DFT results

Calculations on Ca2GeB2O7 (P-421m) with r2SCAN yield an average Bader volume of Ca of 11.3 Å^3, an average Bader volume of Ge of 7.2 Å^3, an average Bader volume of B of 1.2 Å^3 and an average Bader volume of O of 13.4 Å^3.